Simulation summary

compound, symmetry, method, volume of the MLFF-optimized structure without DFT optimization [Å3/atom], energy of formation ΔEf from a machine-learned interatomic potential at the geometry optimized with that potential rather than DFT [eV per atom], "MLP-predicted formation energy with respect to competing phases for a structure relaxed by the MLP only, without DFT [meV per atom]"
Li2Lu2FeO5, C2/m, "a learned potential, on a structure that the potential relaxed and DFT didn't", 10.93, -2.885, 82
tetragonal CuCrO4 (copper chromate), "I-4, tetragonal", "a learned potential, on a structure that the potential relaxed and DFT didn't", 13.79, -1.258, 90
cubic Na2AuH6, "Fm-3m, cubic", "a learned potential, on a structure that the potential relaxed and DFT didn't", 10.31, 0.055, 196
tetragonal Fe6Pd2N, "I4/mmm, tetragonal", "a learned potential, on a structure that the potential relaxed and DFT didn't", 12.20, 0.074, 188